Task: estimate the r²SCAN + SOC result for electrons in Rb3OBr (Pm-3m) (remark: The undoped crystal's own electrons and holes change the coefficient by 10 μV/K or more up to 10¹⁸ per cm³ at 900 K, and the second set's often at heavier doping and lower temperature too. Those values hang on the gap, and on giving electrons and holes the same relaxation time. r2SCAN usually makes a gap too narrow. HSE06 gives these bands a gap of 1.61 eV).
Answer: thermoelectric power at room temperature and a carrier density of 1e+18 cm⁻³ -365 μV K⁻¹, thermoelectric power at room temperature and a carrier density of 1e+19 cm⁻³ -178 μV K⁻¹ and thermoelectric power at room temperature and a carrier density of 1e+20 cm⁻³ -53 μV K⁻¹

Q: What does r²SCAN with HSE06's shift give for melt-quenched amorphous Si25Ge18Sb8Se49 (remark: a learned potential made the glass; this method failed a lab check: Tauc gap, between like materials)?
A: The calculated Tauc bandgap E_g is 1.304 eV.

Q: What does r2SCAN give for Ti4GeC2S (P-6m2)?
A: The formation energy is -1.15 eV/atom.

Task: estimate the r2SCAN result for SrZnP14 (Pnma).
Answer: mean Bader effective charge Q_B of Sr 1.51 e, mean Bader effective charge Q_B of Zn 0.66 e and mean Bader effective charge Q_B of P -0.16 e

Task: estimate the r2SCAN result for Mo2Si6W (C222).
Answer: calculated bandgap energy 0.00 eV

As measured, Ge2Y (phase not stated) has a band gap of 0 eV (a metal, no gap).
Task: estimate the r2SCAN result for Ge2Y (Cmcm).
Answer: calculated bandgap energy 0.00 eV

Q: What does r²SCAN+U give for Cs2O9V4 (P4_2/m)?
A: The compression modulus is 43 GPa.

Q: What does r²SCAN + SOC give for C6H13O3P (P2_1/m)?
A: The VB spin splitting is 0.00 meV, the VB spin-splitting coefficient α is 0.00 eV Å, the spin splitting of the conduction band is 0.00 meV and the conduction band spin splitting parameter α_c is 0.00 eV Å.

Task: estimate the r²SCAN+rVV10 with HSE06 band edges result for F replacing Te in indium monotelluride (R3m) (lattice site 3a (0 0 0.49), growth environment most favourable for its incorporation).
Answer: formation energy (charge +1, Fermi level at VBM) 1.12 eV, formation energy (charge 0, Fermi level at VBM) 1.54 eV, formation energy (charge -1, Fermi level at VBM) 1.64 eV, formation energy (charge -2, Fermi level at VBM) 2.93 eV and formation energy (charge -3, Fermi level at VBM) 4.12 eV

Q: What does r2SCAN give for CePd2Si2 (I4/mmm)?
A: The principal component of the electric field gradient at the palladium site is 1.03 ×10²¹ V/m², the asymmetry parameter η of the Pd EFG tensor is 0.02, the absolute value of eQV_zz/h at the palladium nucleus is 16.5 MHz, the highest Pd NQR frequency is 4.94 MHz, the principal component of the electric field gradient at the silicon site is 1.24 ×10²¹ V/m² and the asymmetry parameter η of the Si EFG tensor is 0.01.

Q: What does r²SCAN+rVV10 give for Im-3m Cs(110) on P63mc GaN(11-20) (remark: this method failed a lab check: work of separation)?
A: The work of separation W_sep is 0.571 J m⁻².

Task: estimate the r²SCAN+rVV10 result for Ca2Te6Tl3U (C2/m).
Answer: K/G 1.80, longitudinal acoustic velocity 2.84 km s⁻¹, transverse elastic wave velocity v_t 1.60 km s⁻¹, average sound speed v_avg 1.79 km s⁻¹, Θ_D 163 K and minimum lattice contribution to the thermal conductivity 0.32 W/mK

Task: estimate the r²SCAN+U result for O12P3TiWZn (R3c).
Answer: mean Bader effective charge Q_B of Zn 1.48 e, mean Bader effective charge Q_B of Ti 2.45 e, mean Bader effective charge Q_B of W 2.23 e, mean Bader effective charge Q_B of P 3.90 e and mean Bader effective charge Q_B of O -1.49 e

Task: estimate the r2SCAN result for Ba5Pd4S (P-4m2).
Answer: density 6.00 g/cc, energy relative to competing phases 38 meV per atom, cohesive energy 3.87 eV/atom and density of states at the Fermi level 0.19 per eV per atom

Task: estimate the r2SCAN result for NaO5V3 (Cmcm).
Answer: compression modulus 163 GPa

Q: What does HSE06 give for Cl6CrKRb2 (Fm-3m) (remark: the magnetic order is undecided)?
A: The maximum on-site magnetic moment is 2.75 Bohr magnetons, the magnetic polarization J is 0.00 T and the energy of the lowest non-ferromagnetic order relative to the ferromagnetic state is -1 meV per magnetic atom.

Q: What does MACE-MPA-0 (machine-learned potential) give for SnTi2Zn (I4/mmm) (remark: without LO-TO splitting)?
A: The highest phonon wavenumber at q = 0 (without LO–TO splitting) is 244 cm-1.

Q: What does r2SCAN give for GaSc2Si2 (P4/mbm) (remark: metallic, and in good metals electrons carry most of the heat)?
A: The Wiedemann–Franz electronic thermal conductivity at room temperature is 28 W/mK, the K/G is 1.51, the longitudinal acoustic velocity is 6.69 km s⁻¹, the transverse elastic wave velocity v_t is 3.96 km s⁻¹, the average sound speed v_avg is 4.39 km s⁻¹, the Θ_D is 505 K and the minimum lattice contribution to the thermal conductivity is 1.2 W/mK.

Q: What does r²SCAN+rVV10 give for CuAu(101) bonded to MoN(10−10)?
A: The work of separation W_sep is 1.90 J m⁻², the min(W_sep, 2γ_metal) is 1.90 J m⁻², the contact angle θ is 69 deg and the film–substrate separation is 1.87 Å.

Task: estimate the r2SCAN result for Ge3SrTi (P6_3/mmc).
Answer: plasma energy ħω_p 2.15 eV, rms electron group velocity at E_F 2.94 ×10⁵ m/s, λ × ρ_0 37.2 ×10⁻¹⁶ Ω m², minimum plasma frequency 2.05 eV, max. plasma freq. 2.20 eV and ρ × λ (best axis) 36.8 ×10⁻¹⁶ Ω m²

Task: estimate the r2SCAN result for HfMn4Sn (F-43m).
Answer: magnetization M 0.00 μ_B/atom

Task: estimate the r²SCAN+U result for BiMn3(BO3)4 (C2) (at 600 K).
Answer: median heat-carrier speed in the most thermally conductive direction 2.1 km s⁻¹ and median lifetime of heat-carrying phonons along the direction of highest thermal conductivity 1.6 ps

Q: What does r²SCAN + SOC give for electron carriers in gold(I) fluoride (P2_1/m) (remark: The undoped crystal's own electrons and holes change the coefficient by 10 μV/K or more up to 10²⁰ per cm³ at 300 K, up to 10²¹ at 600 K and up to 10²¹ at 900 K, and the second set's often at heavier doping and lower temperature too. Those values, of which some even have their sign reversed, hang on the overlap, and on giving electrons and holes the same relaxation time. r2SCAN can close a real gap. HSE06 gives these bands a gap of 0.23 eV)?
A: The thermoelectric power at 900 K and a carrier density of 1e+18 cm⁻³ is 16 μV K⁻¹, the thermoelectric power at 900 K and a carrier density of 1e+19 cm⁻³ is 14 μV K⁻¹, the thermoelectric power at 900 K and a carrier density of 1e+20 cm⁻³ is -1 μV K⁻¹ and the thermoelectric power at 900 K and a carrier density of 1e+21 cm⁻³ is -97 μV K⁻¹.

Task: estimate the PBEsol+DMFT at 600 K with a fixed double counting, paramagnetic result for Ti9Co8Sn3C6 (P4/mmm) (double counting: fixed, bands: pbesol, kelvin: 600).
Answer: DMFT spectral gap in the paramagnetic state 0.0 eV, DMFT mass enhancement 1/Z 1.83, DMFT electronic specific heat coefficient per formula unit 110.8 mJ/(mol K²), largest long-lived local moment of the paramagnet along a single axis from dynamical mean-field theory 0.48 Bohr magnetons and largest DMFT instantaneous on-site magnetic moment (z component) 1.60 Bohr magnetons